Simulation summary

DFT (PBEsol) predicts that KNaCdPbS4 (space group C2) (remark: doubtful: it relaxed to a cell whose proportions differ from the given one's by over 8%) has a volume of the conventional unit cell (Z = 2) of 432.3 Å³ and a volume per atom of 27.02 Å³.
DFT (r2SCAN) gives Cd4Hg2Se5Te (space group Cm) a conventional cell volume of 723.3 Å³, a number of atoms in the cell of 24 and a volume per atom of 30.14 Å³.
DFT (r2SCAN) gives Fe7Mn6 (space group C2/m) a unit-cell volume (26 atoms) of 326.8 Å³.
r2SCAN+rVV10 predicts that Pb2SnTiO6 (space group Fm-3m) has a volume of the unit cell (40 atoms) of 507.6 Å³.
DFT (r2SCAN) predicts that CuMgPdSi (space group F-43m) has a unit cell volume (Z = 4) of 221.0 Å³ and a volume per atom of 13.81 Å³.
PET-OMAD-S (machine-learned potential) predicts that GeSSe (space group Cc) has a volume of the unit cell of 301.2 Å³ and a number of atoms in the cell of 12.
DFT (PBE) gives MoN2Nb (space group Pmm2) a unit cell volume (4 atoms) of 42.20 Å³ and a volume per atom of 10.55 Å³.
DFT (r2SCAN) gives AgBaSTe2Y (space group Cmcm) a cell volume of 710.5 Å³, a number of formula units Z of 4 and a volume per atom of 29.60 Å³.
DFT (r2SCAN) predicts that CaSe6Si2Ti (space group R3) has a cell volume V (hexagonal axes, 30 atoms) of 777.3 Å³.
DFT (PBE) gives Ag7Au2Sn3 (space group Amm2) a unit cell volume of 488.4 Å³ and a number of atoms in the cell of 24.
PET-MAD-S 1.6 (machine-learned potential) predicts that AgPt2Sn4 (space group R-3m) has a unit cell volume (hexagonal axes, Z = 3) of 468.3 Å³ and a volume per atom of 22.30 Å³.
DFT (r2SCAN) predicts that BaIn2Mg5 (space group Immm) has a cell volume V (16 atoms) of 442.4 Å³.